Simulation summary

Formula, Space group, Method, Result
orthorhombic YTh2GeSi4, Amm2, r²SCAN, cell volume V 346.7 Å³; number of atoms in the cell 16; volume per atom 21.67 Å³
hexagonal Au4InGa3O8 (gold indium gallium oxide), P6_3/mmc, r²SCAN, conventional cell volume (32 atoms) 405.8 Å³; volume per atom 12.68 Å³
tetragonal CuInSn intermetallic, P4/nmm, BEEF-vdW, cell volume V 139.0 Å³; number of formula units Z 2
rhombohedral Pb2ZrSnO6 (lead zirconium tin oxide), R3m, r²SCAN, unit cell volume (hexagonal axes) 428.3 Å³; number of formula units Z 3
monoclinic Cd3In2SiO8, Cm, MACE-MPA-0 (machine-learned potential), volume of the unit cell 380.7 Å³; number of atoms in the cell 28
cubic TiVCo4 intermetallic, F-43m, MACE-MPA-0 (machine-learned potential), volume of the unit cell 293.5 Å³; number of atoms in the cell 24; volume per atom 12.23 Å³
rhombohedral Sr2ZnGaS (strontium zinc gallium sulfide), R3m, r²SCAN, "volume of the unit cell (hexagonal axes, Z = 3) 397.5 Å³"
monoclinic Li2LaLuTe4 (lithium lanthanum lutetium telluride), P2/m, AM05, volume of the conventional unit cell (Z = 1) 229.8 Å³
CdCoO2, Pmmm, vdW-DF-C09, unit-cell volume (4 atoms) 45.34 Å³
cubic In4Sb3P, P-43m, PET-OMAD-S (machine-learned potential), unit cell volume 256.5 Å³; number of formula units Z 1; volume per atom 32.06 Å³
orthorhombic InAg intermetallic, Pmma, r²SCAN, unit cell volume 81.56 Å³; number of formula units Z 2
anti-ReO3-type Na3N, -, r²SCAN, conventional cell volume 104.4 Å³; number of formula units Z 1
ZnSe, Cmc21, Stillinger-Weber (force field), cell volume V (8 atoms) 182.2 Å³; volume per atom 22.77 Å³
Hg5S4Se, Cm, r²SCAN, cell volume V 534.0 Å³; number of formula units Z 2
monoclinic Cd2Sn2PAs3, C2, SevenNet-0 (machine-learned potential), conventional cell volume 456.0 Å³; number of formula units Z 2
La4Hf2O, I4/mmm, PBEsol, unit cell volume 390.1 Å³; number of atoms in the cell 14
orthorhombic Pt2HfSn intermetallic, Cmcm, r²SCAN, cell volume 301.4 Å³; number of formula units Z 4; volume per atom 18.84 Å³
rhombohedral Ag4Se3 (silver selenide), R-3m, PBEsol, unit-cell volume (hexagonal axes) 421.1 Å³; number of atoms in the cell 21
monoclinic WMo3 intermetallic, C2/m, PBEsol, cell volume 247.1 Å³; number of formula units Z 4
cubic perovskite CsCaBr3, -, PBEsol, unit cell volume 179.1 Å³; number of formula units Z 1
monoclinic ordered GaP0.25As0.75, Pm, PBEsol, unit cell volume (8 atoms) 175.8 Å³; volume per atom 21.98 Å³
Ta2WRu4Co, C2/m, PBEsol, unit cell volume (Z = 2) 227.9 Å³
ZrTi2Pt2NiGe3, Cm, r²SCAN, volume of the unit cell (18 atoms) 312.2 Å³
tetragonal Ba6CaAu intermetallic, I4/mmm, r²SCAN, unit-cell volume (16 atoms) 832.2 Å³